First-principles data

AgSn2TeS3 (space group R-3m)
functional: HSE06+SOC
a-axis Seebeck coefficient αa (undoped, T = 300 K): -754 μV/K
a-axis Seebeck coefficient αa (undoped, T = 600 K): -412 μV/K
a-axis Seebeck coefficient αa (undoped, T = 900 K): -305 μV/K
thermopower S (undoped, c direction, 300 K): 339 μV/K
thermopower S (undoped, c direction, 600 K): 213 μV/K
thermopower S (undoped, c direction, 900 K): 137 μV/K

Mg-Pt-Sn compound Mg2Pt2Sn (space group Immm, #71)
functional: r²SCAN
formation energy per atom: -0.69 eV/atom

hexagonal GeO2, defect pair of Hf substituting for Ge and Al substituting for Ge (Hf_Ge–Al_Ge)
functional: HSE06
acceptor ionization energy (1-/0): 1.70 eV
(1-/0) thermodynamic transition level below the conduction band edge: 3.77 eV

mercury beryllium selenide (HgBeSe2) (space group Pna21, #33), Ni substituting for Hg (Ni_Hg)
functional: r2SCAN with HSE06 band edges
remark: further charges may be stable
(0/1+) thermodynamic transition level above the valence band edge: 0.09 eV
donor ionization energy (0/1+): 1.83 eV
acceptor ionization energy (1-/0): 1.51 eV
(1-/0) thermodynamic transition level below the conduction band edge: 0.41 eV